Calculated properties

r2SCAN+U run on Np2PuO6 [Immm] finished: largest spin magnetic moment in an atom-centered sphere = 3.66 μB
r²SCAN run on V2IrPd5 [Amm2] finished: largest spin magnetic moment in an atom-centered sphere = 1.39 μB